DFT results

| compound | space group | functional | remark | result |
|---|---|---|---|---|
| bismuth disulfide | No. 12 | MACE-MPA-0+D3(BJ) (machine-learned potential) | - | unit cell volume (24 atoms) 554.9 Å³ |
| ordered Cd0.25Zn0.75O | No. 115 | PBEsol | - | conventional cell volume (8 atoms) 102.6 Å³ |
| MgHfAg4 | Cmmm | optB88-vdW | - | unit cell volume (12 atoms) 218.1 Å³ |
| ordered GaSbSe0.5S0.5Te2 | No. 44 | PBE | - | unit cell volume 559.3 Å³; number of atoms in the cell 20 |
| In4NP3 | Cm | PET-OMat-S (machine-learned potential) | - | volume of the conventional unit cell (16 atoms) 376.2 Å³ |
| calcium hafnate | No. 63 | r2SCAN | - | volume of the conventional unit cell (20 atoms) 248.6 Å³; volume per atom 12.43 Å³ |
| Li2Cu2SeTe | P-6m2 | OFR2 | - | unit-cell volume 108.0 Å³; number of formula units Z 1 |
| RbLiZnO2 | No. 119 | PBEsol | - | cell volume (10 atoms) 138.0 Å³ |
| RuRh | No. 51 | PET-OMat-S (machine-learned potential) | - | volume of the unit cell 55.62 Å³; number of atoms in the cell 4 |
| TiMoN2 | No. 164 | PBE | - | volume of the conventional unit cell 39.60 Å³; number of atoms in the cell 4 |
| ordered PbCd0.5Hg0.5Se2 | No. 156 | HSE06 | - | unit cell volume 271.5 Å³; number of atoms in the cell 8 |
| Hf2VAu | No. 123 | SevenNet-0 (machine-learned potential) | - | unit cell volume (Z = 1) 75.18 Å³ |
| La3Mg3IrPd2 | No. 189 | r2SCAN | - | volume of the unit cell 212.8 Å³; number of formula units Z 1; volume per atom 23.64 Å³ |
| Mg2CuAl | No. 194 | LDA | - | unit cell volume 133.4 Å³; number of atoms in the cell 8 |
| NbPt3S8 | No. 164 | r2SCAN+D3(BJ) | - | conventional cell volume (Z = 1) 233.6 Å³ |
| ZrAlNb2C3 | No. 8 | SOGGA11 | - | volume of the unit cell (Z = 2) 181.3 Å³ |
| SnGe2C | No. 160 | HSE06 | - | unit cell volume (hexagonal axes, Z = 3) 231.1 Å³ |
| TaOsSn | No. 216 | PBE | - | volume of the conventional unit cell 244.7 Å³; number of formula units Z 4 |
| UPTe | No. 129 | HSE06 | doubtful: it relaxed to a cell whose proportions differ from the given one's by over 8% | cell volume V (Z = 2) 145.2 Å³; volume per atom 24.20 Å³ |
| ScZrRu2 | No. 225 | AM05 | - | unit cell volume (Z = 4) 261.4 Å³ |
| BaTi2SnO6 | No. 225 | SevenNet-l3i5 (machine-learned potential) | - | cell volume V 509.1 Å³; number of atoms in the cell 40 |
| ZrV2WN2 | P21/m | r2SCAN | - | volume of the conventional unit cell (Z = 2) 141.9 Å³ |
| WCuAl2 | No. 123 | r2SCAN | - | conventional cell volume 55.73 Å³; number of formula units Z 1; volume per atom 13.93 Å³ |
| ZrNb2N | No. 129 | MS-B86bl | - | unit-cell volume 122.5 Å³; number of atoms in the cell 8 |
| VCu | No. 65 | r2SCAN | - | volume of the conventional unit cell 148.2 Å³; number of atoms in the cell 12 |
| ordered In0.25Ga0.25Al0.5P | No. 8 | PET-OMat-S (machine-learned potential) | - | unit cell volume (16 atoms) 354.3 Å³ |
| LiSr3GaAs2S2 | No. 10 | r2SCAN | - | unit cell volume 449.1 Å³; number of formula units Z 2; volume per atom 24.95 Å³ |
| ZnAlAsSe | No. 160 | r2SCAN | - | unit cell volume (hexagonal axes) 273.2 Å³; number of formula units Z 3; volume per atom 22.77 Å³ |
| CrPt2Cu | No. 123 | r2SCAN | - | unit cell volume (Z = 1) 55.88 Å³ |
| Ti4C2SbP | No. 187 | PBEsol | - | unit cell volume 106.9 Å³; number of formula units Z 1; volume per atom 13.36 Å³ |
| matlockite-type calcium fluorobromide | - | r2SCAN | - | unit cell volume 124.3 Å³; number of formula units Z 2 |
| Ti2N2FBr | No. 25 | SevenNet-0+D3(BJ) (machine-learned potential) | - | unit-cell volume (6 atoms) 87.83 Å³ |